Computed values

At the PBEsol level, dicobalt nitride (space group Pnnm) shows a unit cell volume (Z = 2) of 52.87 Å³ and a volume per atom of 8.812 Å³.
According to r²SCAN, MgPtIn (space group P-62m) has a conventional cell volume (9 atoms) of 171.2 Å³.
At the r²SCAN level, GaAlGeSiAs2 (space group P3m1) shows a cell volume of 268.0 Å³, a number of formula units Z of 2 and a volume per atom of 22.33 Å³.
According to MACE-MPA-0 (machine-learned potential), NaLaPb2O6 (space group I-42m) has a conventional cell volume of 299.0 Å³ and a number of atoms in the cell of 20.
According to PBE, hexagonal rubidium hexafluorogermanate (space group P63mc) has a unit cell volume of 320.6 Å³ and a number of atoms in the cell of 18.
According to PBEsol, Al2Ga3Sb3Se3 (space group Pmm2) has a cell volume of 306.8 Å³, a number of formula units Z of 1 and a volume per atom of 27.89 Å³.
At the PBEsol level, V3FeO6 (space group R3) (remark: doubtful: it relaxed to a cell whose proportions differ from the given one's by over 8%) shows a volume of the conventional unit cell (hexagonal axes) of 286.0 Å³ and a number of atoms in the cell of 30.
At the r2SCAN+U+rVV10 level, AuCr2SbO4 (space group P3) shows a unit-cell volume (72 atoms) of 987.1 Å³.
According to LDA, ZrTaSi2 (space group R-3m) has a conventional cell volume (hexagonal axes, 12 atoms) of 208.3 Å³.
At the rev-vdW-DF2 level, Te4O6ClF3 (space group P1) shows a volume of the unit cell (Z = 1) of 218.1 Å³ and a volume per atom of 15.58 Å³.
At the r²SCAN level, VWC2 (space group R3m) shows a unit cell volume (hexagonal axes, 60 atoms) of 580.8 Å³.
At the r²SCAN level, La2RhGa3 (space group Cm) shows a unit-cell volume (12 atoms) of 269.5 Å³ and a volume per atom of 22.46 Å³.
According to r2SCAN+rVV10, TlC2O2 (space group C2/m) has a unit cell volume of 304.2 Å³ and a number of formula units Z of 4.
At the HSE06 level, CdPbSb2 (space group I-42d) shows a unit cell volume of 583.6 Å³, a number of formula units Z of 4 and a volume per atom of 36.48 Å³.
At the PBE level, InGaP2 (space group P3m1) shows a unit-cell volume of 188.9 Å³ and a number of formula units Z of 2.
At the PBE level, SrGa2S4 (space group Fddd) shows a conventional cell volume (224 atoms) of 5439 Å³.
At the MACE-MPA-0 (machine-learned potential) level, Mn3Co4Ru2Bi3 (space group Imm2) shows a cell volume of 364.0 Å³ and a number of atoms in the cell of 24.
At the HISS level, CaCu4Zn2 (space group I4/mmm) shows a volume of the unit cell (Z = 2) of 213.9 Å³.
According to MACE-MPA-0 (machine-learned potential), Zr6CuGa2 (space group P-62m) has a unit cell volume (9 atoms) of 178.8 Å³.
At the LDA level, anatase-type ZrO2 (space group I41/amd) shows a volume of the unit cell of 167.6 Å³ and a number of atoms in the cell of 12.
According to PBE, ScHfZr2 (space group P-6m2) has a volume of the conventional unit cell of 93.48 Å³, a number of formula units Z of 1 and a volume per atom of 23.37 Å³.
According to r2SCAN+rVV10, Tl3PaGe2Te6 (space group C2/m) has a volume of the conventional unit cell (Z = 2) of 782.2 Å³.
According to rev-vdW-DF2, C (space group R-3m) has a unit cell volume (hexagonal axes) of 107.2 Å³ and a number of atoms in the cell of 12.
At the LDA level, stannous sulfide (space group Cmce) shows a cell volume (16 atoms) of 377.4 Å³ and a volume per atom of 23.59 Å³.